First-principles data

Hg1 Mg3 S3 Te1 (R3m) was studied in DFT-PBEsol, where its cell volume (hexagonal axes) equals 610.2 Å³ and its number of atoms in the cell equals 24.

Ir1 Y1 Zn1 (P$\bar{6}$2m) was studied in DFT-r2SCAN, where its conventional cell volume equals 170.0 Å³, its number of formula units Z equals 3 and its volume per atom equals 18.89 Å³.

Nb (niobium) (Fddd) was studied in DFT-r2SCAN, where its unit cell volume equals 146.8 Å³ and its number of atoms in the cell equals 8.

Hf1 N2 Nb1 Zr1 (R3m) was studied in DFT-HSE06, where its volume of the unit cell (hexagonal axes) equals 200.6 Å³ and its number of formula units Z equals 3.

Within DFT-PBEsol, O4 Ta1 W1 (Cmmm) is found to have a unit cell volume (12 atoms) of 136.3 Å³.

Within DFT-r2SCAN, Co(OH)$_2$ (cobalt hydroxide) (Fdd2) is found to have a unit cell volume (40 atoms) of 364.0 Å³.

Within r²SCAN+rVV10, Ge1 Si2 Te6 (C2/c) is found to have a unit-cell volume (36 atoms) of 1190 Å³.

Within DFT-PBEsol, Ac1 Na1 Pb2 S2 Se2 (Imm2) is found to have a volume of the conventional unit cell (16 atoms) of 438.5 Å³.

Within DFT-r2SCAN, B2 Ir3 Th1 (P6/mmm) is found to have a unit cell volume of 83.58 Å³ and a number of formula units Z of 1.

Al3 Ga3 Ti8 (C2/m) was studied in DFT-r2SCAN, where its unit cell volume (28 atoms) equals 443.0 Å³.

Within r²SCAN+rVV10, C$_{15}$H$_{14}$O$_5$ (P2$_1$) is found to have a volume of the conventional unit cell of 657.6 Å³ and a number of formula units Z of 2.

Within r²SCAN+rVV10, Na2Ag2TiSe4 (C222) is found to have a volume of the conventional unit cell of 459.9 Å³ and a number of atoms in the cell of 18.